At the sX-LDA level, the (110) surface of Cu2HgSnS4 (Pmn21) (10.1 Å film) shows a surface ionization energy of 6.0 eV. According to rVV10, a sheet of RhSbSe4 (C2/m) (2 layers) has a surface ionization energy of 5.6 eV.